DFT results

We ran DFT (r2SCAN) on Zr3GaN2 (No. 194) and found that its conventional cell volume (12 atoms) is 176.5 Å³.

We ran DFT-PBEsol on Ag15P4S16Cl3 (No. 220) and found that its unit-cell volume (Z = 4) is 3173 Å³.

We ran DFT (r2SCAN) on LiRbTeBr4Cl2 (No. 5) and found that its cell volume V is 619.0 Å³ and its number of formula units Z is 2.

When BaSr2AgCl8 (P-1) is calculated with r²SCAN+rVV10, the unit cell volume is 339.5 Å³ and the number of atoms in the cell is 12.

When wurtzite CuI (No. 186) is calculated with DFT (LDA), the cell volume is 102.2 Å³ and the number of atoms in the cell is 4.

When MgBF6H (No. 67) is calculated with r²SCAN+rVV10, the cell volume (36 atoms) is 426.6 Å³.

We ran PET-MAD-S 1.6+D3(BJ) (machine-learned potential) on ordered MoSe0.5Te1.5 (No. 156) and found that its cell volume V (6 atoms) is 145.3 Å³.

We ran DFT (LDA) on AlGaBaNa2O2N2 (No. 10) and found that its unit cell volume is 237.8 Å³, its number of formula units Z is 2 and its volume per atom is 13.21 Å³.

When NpAc6O12 (No. 148) is calculated with DFT (r2SCAN), the unit-cell volume (hexagonal axes) is 1040 Å³ and the number of formula units Z is 3.

When PdIn (R-3m) is calculated with DFT (LDA), the cell volume (hexagonal axes, 6 atoms) is 102.9 Å³.

We ran hybrid DFT (HSE06) on SnPd5 (No. 155) and found that its unit cell volume (hexagonal axes, 18 atoms) is 281.1 Å³.

We ran DFT-PBEsol on Fe2Mn4GeSi (No. 115) (remark: doubtful) and found that its cell volume V is 87.95 Å³ and its number of formula units Z is 1.